LaYMn2Al6 (Fm-3m, no. 225)
functional: PBEsol+DMFT
electronic specific-heat coefficient γ: 10.99 mJ/(mol K²)

Fe6NiGe (C2/m)
functional: r2SCAN meta-GGA
energy above the hull (EAH): 68 meV per atom
energy of cohesion: 4.58 eV per atom
density of states at the Fermi energy: 0.74 per eV per atom
Sommerfeld constant without mass enhancement: 13.84 mJ/(mol K²)
theoretical density: 8.14 g/cc

TbGa2 (P6/mmm)
functional: r2SCAN meta-GGA
energy above the hull (EAH): 0.0 meV per atom
density of states at the Fermi energy: 0.36 per eV per atom
Sommerfeld constant without mass enhancement: 2.55 mJ/(mol K²)
theoretical density: 7.93 g/cc

Ba3In2O6 (I4/mmm, no. 139)
functional: a learned potential, quasi-harmonic to first order, at constant pressure, without any electrons' part, on a structure that the potential relaxed and DFT didn't
heat capacity at constant pressure at 300 K by a learned potential: 242 J/(mol K)

Sc3SiSe2 (Immm, no. 71)
functional: r2SCAN meta-GGA
energy above the hull (EAH): 0.0 meV per atom
energy of cohesion: 5.18 eV per atom
density of states at the Fermi energy: 0.32 per eV per atom
Sommerfeld constant without mass enhancement: 4.50 mJ/(mol K²)
theoretical density: 4.33 g/cc

Gd2CuO4 (gadolinium copper oxide) (I4/mmm, no. 139)
functional: PBEsol+DMFT
electronic specific-heat coefficient γ: 3.353 mJ/(mol K²)

(001) RuP3 surface (P-1, no. 2), film thickness 10.9 Å
functional: PBEsol+DMFT
electronic specific-heat coefficient γ: 2.272 mJ/(mol K²)

Ba9Pb3N2 (P-3m1, no. 164)
functional: r2SCAN meta-GGA
energy above the hull (EAH): 0.0 meV per atom
energy of cohesion: 3.34 eV per atom
density of states at the Fermi energy: 0.22 per eV per atom
Sommerfeld constant without mass enhancement: 7.3 mJ/(mol K²)
theoretical density: 6.00 g/cc
formation energy with SOC: -0.747 eV per atom

NbCu4 (Pmma)
functional: PET-MAD, harmonic, on a structure that the potential relaxed and DFT didn't
upper-to-lower edge frequency ratio of the lowest phonon band gap (machine-learning potential, 1 if no gap): 1
zero-point energy from a machine-learned potential: 31.9 meV per atom
S_vib (298 K, MLIP): 159.0 J/(mol K)

RhAu2Zn5 (Fmmm, no. 69)
functional: PBEsol+DMFT
electronic specific-heat coefficient γ: 4.960 mJ/(mol K²)

spinel zinc cobaltite (ZnCo2O4)
functional: r2SCAN, quasi-harmonic to first order, at constant pressure, with the electrons' part, if any
r2SCAN-calculated heat capacity Cp at 300 K: 121.8 J/(mol K)

K6O3Cl (P21/m)
functional: r2SCAN+rVV10
energy above the hull (EAH): 62 meV per atom
energy of cohesion: 2.91 eV per atom
density of states at the Fermi energy: 0.63 per eV per atom
Sommerfeld constant without mass enhancement: 14.8 mJ/(mol K²)
theoretical density: 2.29 g/cc

Ag3GeF7 (Cm, no. 8)
functional: r2SCAN meta-GGA
constant-volume heat capacity at 50 K: 88 J/(mol K)
constant-volume heat capacity at 100 K: 143 J/(mol K)
constant-volume heat capacity at 200 K: 207 J/(mol K)
constant-volume heat capacity at 298 K: 236 J/(mol K)
constant-volume heat capacity at 600 K: 263 J/(mol K)
constant-volume heat capacity at 1000 K: 271 J/(mol K)

Ca3La3(BO3)5 (P6_3mc, no. 186)
functional: r2SCAN meta-GGA
constant-volume heat capacity at 50 K: 62 J/(mol K)
constant-volume heat capacity at 100 K: 190 J/(mol K)
constant-volume heat capacity at 200 K: 348 J/(mol K)
constant-volume heat capacity at 298 K: 434 J/(mol K)
constant-volume heat capacity at 600 K: 559 J/(mol K)
constant-volume heat capacity at 1000 K: 611 J/(mol K)

Hf2VS4Te2 (C2/m, no. 12)
functional: PBEsol+DMFT
electronic specific-heat coefficient γ: 47.331 mJ/(mol K²)

TiVC (Cmmm, no. 65)
functional: PBEsol+DMFT
electronic specific-heat coefficient γ: 4.590 mJ/(mol K²)